First-principles data

| Crystal | Space group | Method | Result |
|---|---|---|---|
| RbKCl2 (rubidium potassium chloride) | No. 225 | r²SCAN | volume of the conventional unit cell 458.8 Å³; number of formula units Z 4; volume per atom 28.67 Å³ |
| CdZn4Te5 (cadmium zinc telluride) | No. 119 | bond-order (force field) | volume of the conventional unit cell 571.9 Å³; number of formula units Z 2; volume per atom 28.59 Å³ |
| TaVSi (tantalum vanadium silicide) | No. 74 | optPBE-vdW | volume of the conventional unit cell (Z = 4) 174.8 Å³; volume per atom 14.57 Å³ |
| Mg2SiO4 | No. 227 | r²SCAN | volume of the conventional unit cell 523.6 Å³; number of atoms in the cell 56 |
| Zr6CoSe2 (zirconium cobalt selenide) | No. 189 | MACE-MPA-0 (machine-learned potential) | volume of the conventional unit cell 173.4 Å³; number of atoms in the cell 9 |
| CaF2 | Fm-3m | HSE | volume of the conventional unit cell (Z = 4) 164.3 Å³; volume per atom 13.69 Å³ |
| BiSeCl | No. 186 | optB86b-vdW | volume of the conventional unit cell 178.0 Å³; number of formula units Z 2 |
| In2Sc2TeSe3 | No. 160 | MACE-MPA-0 (machine-learned potential) | volume of the conventional unit cell (hexagonal axes, 48 atoms) 1311 Å³; volume per atom 27.32 Å³ |